{"formula": "TaMo2C2", "sg": "P2_1/c", "xc": "DFT (r2SCAN)", "unit-cell volume [Å³]": 955.2, "number of formula units Z": 16, "volume per atom [Å³]": 11.94}
{"formula": "TiMo2RuN4", "sg": "P-3m1", "xc": "r2SCAN+D3(BJ)-ATM", "unit-cell volume [Å³]": 78.46, "number of atoms in the cell": 8}
{"formula": "Bi2Se3", "sg": "C2/m", "xc": "r2SCAN+D4", "unit-cell volume (Z = 8) [Å³]": 1246, "volume per atom [Å³]": 31.16}
{"formula": "HfSnPtSe5S", "sg": "P1", "xc": "rVV10", "unit-cell volume [Å³]": 227.4, "number of formula units Z": 1, "volume per atom [Å³]": 25.27}
{"formula": "KNa2YI6", "sg": "R3", "xc": "r2SCAN+rVV10", "unit-cell volume (hexagonal axes, Z = 3) [Å³]": 1209}
{"formula": "TiSiC2", "sg": "P-4m2", "xc": "PET-OMat-S (machine-learned potential)", "unit-cell volume (Z = 1) [Å³]": 47.84}
{"formula": "LaU3As4", "sg": "Pm-3m", "xc": "DFT (r2SCAN)", "unit-cell volume (8 atoms) [Å³]": 217.1}
{"formula": "C3F4", "sg": "Pbcn", "xc": "r2SCAN+rVV10", "unit-cell volume [Å³]": 317.5, "number of formula units Z": 4}